{"compound": "MnFe₃Si₄", "space_group": "R3", "system": "(022̄1)-oriented surface", "method": "r²SCAN", "γ_surf [J/m²]": 2.05}
{"compound": "InSnBi", "space_group": "I4mm", "system": "(100)-oriented surface, 7.2 Å thin film", "method": "r2SCAN+SOC", "remark": "doubtful: it includes the strain energy of another functional's geometry", "γ_surf [J/m²]": 0.23}
{"compound": "ScPtSi", "space_group": "Pnma", "system": "(100)-oriented surface, terminated by a half-occupied layer of Sc over PtSi", "method": "r²SCAN", "γ_surf [J/m²]": 1.77}
{"compound": "Co₂B₂O₅", "space_group": "P1̄", "system": "(011̄)-oriented surface, terminated by O over Co", "method": "r2SCAN+U", "γ_surf [J/m²]": 0.74}
{"compound": "Zr₂TiO₆", "space_group": "Fddd", "system": "(131)-oriented surface", "method": "r²SCAN", "γ_surf [J/m²]": 0.81}
{"compound": "Sr4AuGa", "space_group": "P4/mmm", "system": "(110) surface, 10.9 Å film", "method": "WC", "remark": "doubtful: it includes the strain energy of another functional's geometry", "γ_surf [J/m²]": 0.64}
{"compound": "Ti₂ZnAl", "space_group": "P4/mmm", "system": "(110)-oriented surface", "method": "r²SCAN", "γ_surf [J/m²]": 1.75}
{"compound": "Sr2CuO2Se", "space_group": "P4/mmm", "system": "(001) surface", "method": "r²SCAN", "remark": "may be polar", "γ_surf [J/m²]": 1.74}
{"compound": "SrMg₃SnN₄", "space_group": "Cm", "system": "(010)-oriented surface, 6.9 Å thin film", "method": "PET-OMAD-S (machine-learned potential)", "γ_surf [J/m²]": 1.45}
{"compound": "Sb(N₃)Cl₄", "space_group": "P2₁/c", "system": "(001)-oriented surface", "method": "r2SCAN+rVV10", "γ_surf [J/m²]": 0.11}
{"compound": "MoNi2", "space_group": "Cmcm", "system": "(001) surface, 8.3 Å film", "method": "SevenNet-0 (machine-learned potential)", "γ_surf [J/m²]": 2.05}
{"compound": "Fe3B2", "space_group": "P4/mbm", "system": "(101) surface, 7.5 Å film", "method": "PET-OMat-S (machine-learned potential)", "γ_surf [J/m²]": 2.79}
{"compound": "Rb₂K₃Ag₄TbCu₄F₃₂", "space_group": "P4", "system": "(121)-oriented surface", "method": "r²SCAN", "remark": "may be polar", "γ_surf [J/m²]": 0.40}
{"compound": "In₄As₃Te", "space_group": "I4̄2m", "system": "(213)-oriented surface", "method": "r2SCAN+rVV10", "γ_surf [J/m²]": 0.47}
{"compound": "Nb5Te4", "space_group": "I4/m", "system": "(110) surface", "method": "PBEsol", "γ_surf [J/m²]": 0.50}
{"compound": "Ba₂Cd₂Sb₃", "space_group": "C2/m", "system": "(001)-oriented surface, terminated by Ba over Sb", "method": "r2SCAN+rVV10", "γ_surf [J/m²]": 0.72}
{"compound": "Ca2Mn3O8", "space_group": "C2/m", "system": "(31-1) surface, ending in 2 O over Mn", "method": "r2SCAN+U", "γ_surf [J/m²]": 1.02}
{"compound": "Al₃B₂As₅", "space_group": "I4̄m2", "system": "(100)-oriented surface, 7.4 Å thin film", "method": "LDA", "remark": "doubtful: it includes the strain energy of another functional's geometry", "γ_surf [J/m²]": 0.98}
{"compound": "SrGe₂", "space_group": "P3̄m1", "system": "(101̄1)-oriented surface", "method": "r²SCAN", "γ_surf [J/m²]": 0.70}
{"compound": "Tm₂MgSe₄ spinel", "system": "(110)-oriented surface, terminated by a half-occupied layer of Tm over Se", "method": "r2SCAN+rVV10", "γ_surf [J/m²]": 1.06}
{"compound": "MgSc₂Hf", "space_group": "R3̄m", "system": "(101̄0)-oriented surface, 9.2 Å thin film", "method": "r²SCAN", "γ_surf [J/m²]": 1.38}
{"compound": "NbW₃Mo₆", "space_group": "P2₁/m", "system": "(100)-oriented surface, 14.9 Å thin film", "method": "r²SCAN", "γ_surf [J/m²]": 3.36}
{"compound": "Cu₂HfI₆", "space_group": "P1", "system": "(120)-oriented surface", "method": "r2SCAN+D4", "γ_surf [J/m²]": 0.20}
{"compound": "In₂Te₃", "space_group": "R3̄c", "system": "(0001)-oriented surface, 10.0 Å thin film", "method": "SevenNet-l3i5 (machine-learned potential)", "remark": "doubtful: the cells may differ in a second way, such as a distortion that only some of them made, so their differences needn't come from the stated change", "γ_surf [J/m²]": -0.09}
{"compound": "LaZn₅Ga₂", "space_group": "Immm", "system": "(100)-oriented surface, 10.1 Å thin film", "method": "HSE06", "remark": "doubtful: it includes the strain energy of another functional's geometry", "γ_surf [J/m²]": 1.05}
{"compound": "ordered Ba₀.₇₅Sr₀.₀₅Ca₀.₂", "space_group": "P4/mmm", "system": "(001)-oriented surface, terminated by a half-occupied layer of BaSr over 2 Ba", "method": "r²SCAN", "γ_surf [J/m²]": 0.40}
{"compound": "KCd₄As₃", "space_group": "R3̄m", "system": "(0001)-oriented surface, terminated by a half-occupied layer of K over As", "method": "r2SCAN+rVV10", "γ_surf [J/m²]": 0.51}
{"compound": "CaEuAgSi₃", "space_group": "Fmmm", "system": "(111)-oriented surface", "method": "r²SCAN", "γ_surf [J/m²]": 0.90}
{"compound": "Mn2FeGe3", "space_group": "Cmmm", "system": "(010) surface, ending in half a plane of FeGe over Ge", "method": "r²SCAN", "γ_surf [J/m²]": 1.43}
{"compound": "Sc2WO6", "space_group": "P321", "system": "(11-21) surface", "method": "r²SCAN", "γ_surf [J/m²]": 1.07}
{"compound": "TiV₅", "space_group": "C2/m", "system": "(311̄)-oriented surface", "method": "r²SCAN", "γ_surf [J/m²]": 2.46}
{"compound": "Ta5Mo4Co", "space_group": "P4/mmm", "system": "(110) surface, 6.8 Å film", "method": "HSE06", "remark": "doubtful: it includes the strain energy of another functional's geometry", "γ_surf [J/m²]": 2.68}